Calculated properties

Calculations on RhPd3 [No. 47] with MS-PBEl (remark: doubtful: it includes the strain energy of another functional's geometry) yield a relative energy E_rel (reference: Pmmn structure) of -64.70 meV atom⁻¹.